VASP (PBEsol) run on GaSe, doped with 10^17 cm⁻³ Mg, grown at 650 °C with anion share 1 finished: common logarithm of the number of holes per cubic centimeter = 16.94, log₁₀ of the concentration of compensating charges in cm⁻³ = 15.24
Our DFT code (r²SCAN) run on crystal of AlSb grown at anion share 0.67 and a temperature of 900 °C, with zinc doping of 10^20 per cm³ finished: common logarithm of the number of holes per cubic centimeter = 20.00, acceptor ionization energy = 0.0334 eV, dopant supersaturation = -0.391 eV
HSE (33% exact exchange) defect energies in mass action run on crystal of GaAs grown at anion share 0.8 and a temperature of 1000 °C, with zinc doping of 10^20.7 per cm³ finished: common logarithm of the number of holes per cubic centimeter = 20.52, log₁₀ of the concentration of compensating charges in cm⁻³ = 20.12, log10 concentration at the solubility limit (at./cm³) = 20.21, dopant supersaturation = 0.240 eV
Our DFT code (r²SCAN) run on 3C-SiC grown at T = 1800 °C with anion share 1 and doped with B to a concentration of 10^18.05 cm^-3 finished: common logarithm of the number of holes per cubic centimeter = 17.84, acceptor ionization energy = 0.112 eV, log₁₀ of the concentration of compensating charges in cm⁻³ = 14.34, dopant supersaturation = -0.485 eV
VASP (PBEsol) run on crystal of SnS grown at anion share 1 and a temperature of 500 °C, with sodium doping of 10^18.8 per cm³ finished: common logarithm of the number of holes per cubic centimeter = 19.71, acceptor ionization energy = 0.00140 eV, log₁₀ of the concentration of compensating charges in cm⁻³ = 12.11, dopant supersaturation = -0.440 eV
HSE06 (33% exact exchange in cubic BN) defect energies in mass action run on B-doped diamond (C) with N_B = 10^19 cm⁻³ and T_growth = 1700 °C finished: common logarithm of the number of holes per cubic centimeter = 17.18, dopant supersaturation = -0.581 eV
VASP (PBEsol with hybrid band edges) run on crystal of WSe2 grown at anion share 0.3 and a temperature of 600 °C, with niobium doping of 10^17.1 per cm³ finished: common logarithm of the number of holes per cubic centimeter = 16.77, acceptor ionization energy = 0.139 eV, log10 concentration at the solubility limit (at./cm³) = 20.31, dopant supersaturation = -1.13 eV
VASP (PBEsol with hybrid band edges) run on B-doped Si (10^18.6 cm⁻³) grown at 1125 °C finished: common logarithm of the number of holes per cubic centimeter = 18.60, log₁₀ of the concentration of compensating charges in cm⁻³ = 12.44, log10 concentration at the solubility limit (at./cm³) = 19.83, dopant supersaturation = -0.500 eV
HSE (33% exact exchange) defect energies in mass action run on crystal of SnSe grown at anion share 1 and a temperature of 400 °C, with sodium doping of 10^19 per cm³ finished: common logarithm of the number of holes per cubic centimeter = 19.03, log₁₀ of the concentration of compensating charges in cm⁻³ = 14.01, dopant supersaturation = -0.0644 eV
VASP (PBEsol with hybrid band edges) run on Ga-doped Ge (10^19.8 cm⁻³) grown at 575 °C finished: common logarithm of the number of holes per cubic centimeter = 19.80, dopant supersaturation = -0.284 eV
Our DFT code (r²SCAN) run on solid solution of 10 mol% SnSe in SnS, K-doped at a level of 10^18.55 cm⁻³, grown under hydrogen (10^−1.5 bar, 400 °C, anion share 1) and thermally annealed at 400 °C (remark: hydrogen from H2 or its compound with the anion, whichever gives it the lower chemical potential) finished: common logarithm of the number of holes per cubic centimeter = 19.79, log10 concentration at the solubility limit (at./cm³) = 18.69, dopant supersaturation = -0.0193 eV
VASP (PBEsol) run on Li-doped CuInSe2 (10^18 cm⁻³) grown at 600 °C with an anion share of 1 and a Cu share of 0.76 finished: common logarithm of the number of holes per cubic centimeter = 20.88, acceptor ionization energy = 0.0386 eV, log₁₀ of the concentration of compensating charges in cm⁻³ = 19.94, dopant supersaturation = -0.676 eV
VASP (PBEsol with hybrid band edges) run on CuGaSe2 with 50% CuInSe2, doped with 10^15 cm⁻³ Li, grown at 350 °C with anion share 1 and copper share 0.8 finished: common logarithm of the number of holes per cubic centimeter = 16.23, log₁₀ of the concentration of compensating charges in cm⁻³ = 19.37, dopant supersaturation = -0.825 eV
VASP (PBEsol with hybrid band edges) run on GaAs:Mg (43% AlAs, [Mg] = 10^18 cm⁻³, growth temperature 800 °C, anion share 0.5) finished: common logarithm of the number of holes per cubic centimeter = 17.89, acceptor ionization energy = 0.0364 eV, dopant supersaturation = -0.134 eV
VASP (PBEsol) run on GaP doped to 10^18.9 cm⁻³ with magnesium, grown at 1000 °C in 10^−2 bar of hydrogen with the anion chemical potential a fraction 0.8 of the way from the anion-poor to the anion-rich limit, and subsequently annealed at 500 °C finished: common logarithm of the number of holes per cubic centimeter = 18.90, log10 concentration at the solubility limit (at./cm³) = 19.38, dopant supersaturation = -0.226 eV
VASP (PBEsol with hybrid band edges) run on ZnSe with 42% ZnS, doped with 10^15.6 cm⁻³ N, grown at 600 °C with anion share 0.22 and 10^0 bar of hydrogen, annealed at 450 °C (remark: hydrogen from H2 or its compound with the anion, whichever gives it the lower chemical potential) finished: common logarithm of the number of holes per cubic centimeter = 14.52, log₁₀ of the concentration of compensating charges in cm⁻³ = 12.72
VASP (PBEsol with hybrid band edges) run on GaAs:Mg (42% GaP, [Mg] = 10^18 cm⁻³, growth temperature 600 °C, anion share 0.7) finished: common logarithm of the number of holes per cubic centimeter = 17.90, acceptor ionization energy = 0.0282 eV, log₁₀ of the concentration of compensating charges in cm⁻³ = 16.26, dopant supersaturation = 0.173 eV
VASP (PBEsol) run on GaAs:Cd (25% AlAs, [Cd] = 10^18.65 cm⁻³, growth temperature 400 °C, anion share 0.39) finished: common logarithm of the number of holes per cubic centimeter = 18.44, dopant supersaturation = 0.231 eV
VASP (PBEsol) run on ZnTe, doped with 10^19.22 cm⁻³ Ag, grown at 1000 °C with anion share 1 finished: common logarithm of the number of holes per cubic centimeter = 19.60, log10 concentration at the solubility limit (at./cm³) = 20.66, dopant supersaturation = -0.606 eV